Simulation summary

We ran PBEsol+DMFT on HfMoSn2S8 in C2/m (+0.75% biaxial strain in the (010) plane) and found that its calculated Eg is 0.0 eV.
We ran r2SCAN+U on triclinic Fe15O16 in #1 and found that its bulk modulus B is 152 GPa.
When tetragonal CrKLiO4 in #82 (ε_biax = -1% in the (001) plane) is calculated with PBEsol (remark: doubtful), the direction-averaged hole mass mh (harmonic mean) is 5.263 mₑ.
We ran r2SCAN with HSE06 band edges on N on O's site in Sr2InTaO6 in C2/m (site 8j at 0.04 0.26 0.3) (remark: further charges may be stable) and found that its ZPL of the conduction-band-to-defect transition (initial charge state 0) is 3.69 eV, its lattice relaxation energy for electron capture by the 0 charge state is 1.38 eV, its average phonon energy for electron capture in charge state 0 is 49 meV, its lower limit of the Huang-Rhys parameter for electron capture at q = 0 is 28.2 and its photoluminescence peak energy for radiative recombination of a conduction-band electron with the defect in charge state 0 is 2.31 eV.
We ran r²SCAN on cubic AuCuInY in #216 and found that its mean Bader basin volume V_Bader of Y is 14.7 Å3, its mean Bader basin volume V_Bader of Cu is 17.9 Å3, its mean Bader basin volume V_Bader of Au is 25.3 Å3 and its mean Bader basin volume V_Bader of In is 20.5 Å3.
We ran r2SCAN+rVV10 on lead telluride (100) covered by Ta2Te3(20-1) and found that its minimum atom–atom distance between film and substrate is 3.56 Å and its dipole potential step across the interface is 0.23 eV.
We ran r²SCAN on rhombohedral Ba4MgO12Re2 in #160 and found that its hole effective mass mh* in the (001) plane is 3.9 mₑ and its effective hole mass along the crystallographic c axis is 27 mₑ.
When tetragonal Ni2PRh4Sc2 in #139 is calculated with r²SCAN, the n(Sc 3d) per atom summed over filled states is 1.7, the band center ε_3d − EF of occupied Sc states is -2.46 eV, the n(Ni 3d) per atom summed over filled states is 8.9, the band center ε_3d − EF of occupied Ni states is -1.78 eV, the n(Rh 4d) per atom summed over filled states is 8.4 and the band center ε_4d − EF of occupied Rh states is -2.70 eV.